Computed values

compound, space group, theory, result
LaCo2Zn3, Pmma, r2SCAN, mean Bader basin volume (La) 21.7 Å³; mean Bader basin volume (Co) 15.0 Å³; mean Bader basin volume (Zn) 15.9 Å³
Sc2NiAl, "Pmm2, orthorhombic", r2SCAN, mean Bader basin volume (Sc) 12.0 Å³; mean Bader basin volume (Ni) 23.4 Å³; mean Bader basin volume (Al) 23.4 Å³
Pd5Pt6Cu, "Immm, orthorhombic", r2SCAN, mean Bader basin volume (Pd) 13.9 Å³; mean Bader basin volume (Pt) 16.3 Å³; mean Bader basin volume (Cu) 10.3 Å³
Pb2Bi2Se5, "P-3m1, trigonal", r²SCAN+rVV10, mean Bader basin volume (Pb) 25.2 Å³; mean Bader basin volume (Bi) 24.7 Å³; mean Bader basin volume (Se) 32.2 Å³
Ni4Zn3Ga, "Pmma, orthorhombic", r2SCAN, mean Bader basin volume (Ni) 12.0 Å³; mean Bader basin volume (Zn) 11.1 Å³; mean Bader basin volume (Ga) 11.9 Å³
Sr3La3ScTe8, "R-3m, rhombohedral", r²SCAN+rVV10, mean Bader basin volume (Sr) 20.4 Å³; mean Bader basin volume (La) 24.4 Å³; mean Bader basin volume (Sc) 12.8 Å³; mean Bader basin volume (Te) 49.2 Å³
Ca3In2P4, Pnnm, r2SCAN, mean Bader basin volume (Ca) 14.1 Å³; mean Bader basin volume (In) 20.6 Å³; mean Bader basin volume (P) 33.1 Å³
NaNpO3, "Cc, monoclinic", r²SCAN+U, mean Bader basin volume (Na) 8.8 Å³; mean Bader basin volume (Np) 15.5 Å³; mean Bader basin volume (O) 15.8 Å³
LaMn6Ge6, "Immm, orthorhombic", r2SCAN, mean Bader basin volume (La) 20.0 Å³; mean Bader basin volume (Mn) 12.8 Å³; mean Bader basin volume (Ge) 19.9 Å³
Li2PbCeSe4, "P2/m, monoclinic", r2SCAN, mean Bader basin volume (Li) 4.3 Å³; mean Bader basin volume (Pb) 24.6 Å³; mean Bader basin volume (Ce) 19.7 Å³; mean Bader basin volume (Se) 36.5 Å³
NaAgRuF6, "P-31c, trigonal", r2SCAN, mean Bader basin volume (Na) 8.3 Å³; mean Bader basin volume (Ag) 20.3 Å³; mean Bader basin volume (Ru) 10.7 Å³; mean Bader basin volume (F) 15.2 Å³
ZrSnO4, "I-4m2, tetragonal", r2SCAN, mean Bader basin volume (Zr) 10.6 Å³; mean Bader basin volume (Sn) 10.3 Å³; mean Bader basin volume (O) 15.9 Å³